{"formula": "cubic Li₃NbS₄", "sg": "P4̄3m, no. 215", "case": "temperature: 300", "xc": "HSE06", "BTE-predicted c-direction phonon thermal conductivity κph at room temperature in HSE06 [W m⁻¹ K⁻¹]": 2.15}
{"formula": "Pd5In2Bi", "sg": "I4/mmm", "xc": "r2SCAN", "volume-normalised absorption cross-section of a small spherical particle in water over 400–700 nm [μm²/μm³]": 23, "volume-normalised absorption cross-section of a small spherical particle in water over 700–1350 nm [μm²/μm³]": 4.7}
{"formula": "monoclinic AgZnInTe₃", "sg": "Cm, no. 8", "xc": "r²SCAN with spin–orbit coupling", "remark": "The undoped crystal's own electrons and holes change the coefficient by 10 μV/K or more up to 10¹⁸ per cm³ at 600 K and up to 10¹⁹ at 900 K, and the second set's often at heavier doping and lower temperature too. Those values hang on the gap, and on giving electrons and holes the same relaxation time. r2SCAN usually makes a gap too narrow. HSE06 gives these bands a gap of 0.87 eV", "undoped electrical conductivity over relaxation time at room temperature [×10¹⁸ per Ω m s]": 7.6e-05, "undoped electrical conductivity over relaxation time at 600 K [×10¹⁸ per Ω m s]": 0.025, "undoped electrical conductivity over relaxation time at 900 K [×10¹⁸ per Ω m s]": 0.22}
{"formula": "monoclinic LaPtAu₂", "sg": "C2/c, no. 15", "xc": "HSE06", "density of states within about 0.2 eV of the Fermi energy [states/eV per atom]": 0.305}
{"formula": "Te₂O₅(100) with a hexagonal MoTe₂(0001) overlayer", "xc": "r²SCAN+rVV10", "ideal work of separation [J m⁻²]": 0.47, "shortest distance across the interface [angstrom]": 1.88, "interface dipole (ID) [eV]": -2.62}
{"formula": "orthorhombic Mg₃Au₅", "sg": "Cmmm, no. 65", "xc": "r2SCAN", "bare Drude plasma energy [eV]": 7.05, "lowest principal unscreened plasma frequency [eV]": 6.60, "negative of the ratio of the real to the imaginary part of the permittivity at 633 nm": 1.5, "fraction of incident sunlight absorbed by an opaque specimen [%]": 20, "visible light transmittance of a 10 nm film [%]": 27, "spectral width of the indefinite-permittivity range [eV]": 0.00}
{"formula": "tetragonal Cu₂InGaSe₄", "sg": "I4̄, no. 82", "case": "p-type transport", "xc": "r²SCAN with spin–orbit coupling", "remark": "The undoped crystal's own electrons and holes change the coefficient by 10 μV/K or more up to 10¹⁹ per cm³ at 600 K and up to 10²⁰ at 900 K, and the second set's often at heavier doping and lower temperature too. Those values, of which some even have their sign reversed, hang on the gap, and on giving electrons and holes the same relaxation time. r2SCAN usually makes a gap too narrow. HSE06 gives these bands a gap of 1.03 eV", "maximum power factor divided by relaxation time at room temperature with a Seebeck coefficient magnitude of at least 100 μV/K [×10¹⁰ W/(m K² s)]": 14}
{"formula": "tetragonal AgInGeTe₄", "sg": "I4̄, no. 82", "case": "Ge vacancy, in the growth that favours it most", "xc": "r²SCAN+rVV10 with HSE06 band edges", "remark": "further charges may be stable", "formation energy at the VBM for charge state -4 [eV]": 6.68}
{"formula": "orthorhombic HfZrTiIr", "sg": "Imm2, no. 44", "xc": "r2SCAN", "formation energy per atom [eV per atom]": -0.55}
{"formula": "Sc4AuSnO", "sg": "Cmcm", "xc": "r2SCAN", "worst-axis ρ0λ [×10⁻¹⁶ Ω m²]": 58.5}
{"formula": "tetragonal Ba₃Ga₂O₆", "sg": "I4/mmm, no. 139", "case": "on the lattice of Ba3In2O6", "xc": "r2SCAN", "calculated VBM–CBM gap [eV]": 0.99}
{"formula": "monoclinic manganese(IV) selenite", "sg": "P2₁/c, no. 14", "case": "at 600 K", "xc": "r²SCAN+U", "lattice contribution to the thermal conductivity parallel to a [W m⁻¹ K⁻¹]": 7.5, "κ_lat (b axis) [W m⁻¹ K⁻¹]": 3.4, "c-axis lattice thermal conductivity [W m⁻¹ K⁻¹]": 5.6}
{"formula": "monoclinic Ca₂S₃O₃", "sg": "C2, no. 5", "xc": "PBEsol", "remark": "doubtful: the cell and its end members may not have kept one structure", "CaO₃–CaS₃ mixing energy (Aea2 endmembers as reference) [meV/atom]": -221.2}
{"formula": "monoclinic TiPd₈Sb₂", "sg": "C2/m, no. 12", "xc": "r2SCAN", "electric field gradient (EFG) Vzz at titanium nuclei [×10²¹ V/m²]": -2.02, "η of the EFG at Ti": 0.47, "modulus of the titanium nuclear quadrupole coupling e²Qq/h [MHz]": 12.1, "highest-frequency Ti NQR line [MHz]": 2.53, "electric field gradient (EFG) Vzz at antimony nuclei [×10²¹ V/m²]": -7.32, "η of the EFG at Sb": 0.48}
{"formula": "LaAgZnAs2", "sg": "P3m1", "xc": "PET-MAD-S 1.6 (machine-learned potential)", "formation energy per atom [eV per atom]": -0.81}
{"formula": "monoclinic Cd₃SbI₂Cl", "sg": "Pm, no. 6", "xc": "HSE06", "calculated smallest valence-to-conduction band separation at the same k-point [eV]": 1.53}
{"formula": "double perovskite YNMO", "xc": "r²SCAN+U", "remark": "without LO-TO splitting", "highest-frequency Γ mode without LO–TO splitting [cm^-1]": 645}
{"formula": "monoclinic Pd₅Ag₇", "sg": "C2/m, no. 12", "xc": "r2SCAN", "distance between the nearest palladium and silver atoms [angstrom]": 2.80, "Pd–Pd nearest-neighbor distance [angstrom]": 2.81}
{"formula": "KTP-type CsTiO(AsO₄)", "xc": "r2SCAN", "hole effective mass along the c axis [m_e]": 2.6, "hole mass along the b-axis [m_e]": 5.2, "hole effective mass along the a axis [m_e]": 8.6}
{"formula": "rhombohedral perovskite lanthanum aluminate", "case": "+4.5% shear strain between [0001] and [11-20]", "xc": "TASK", "hole effective mass mh* harmonically averaged over directions [m_e]": 1.430, "median optical excitation energy [eV]": 10.86}
{"formula": "Mg2Mn12P7", "sg": "P-6", "xc": "r2SCAN", "bulk modulus [GPa]": 100}
{"formula": "rhombohedral La₇AgBr₁₂", "sg": "R3̄, no. 148", "xc": "r²SCAN+rVV10", "formation energy per atom [eV per atom]": -1.83}
{"formula": "orthorhombic LiMn₄O₈", "sg": "P2₁2₁2₁, no. 19", "xc": "r²SCAN+U", "E_hull [meV/atom]": 34, "calculated density [g cm⁻³]": 4.31}
{"formula": "MgSO4", "sg": "Cmcm", "xc": "r2SCAN", "ω_max [cm^-1]": 1301, "highest zone-centre LO frequency [cm^-1]": 1301, "centroid of the phonon DOS [cm^-1]": 526, "TD derived from the average phonon frequency [K]": 1009, "widest phononic band gap [cm^-1]": 284, "E_ZPE [meV/atom]": 97.8}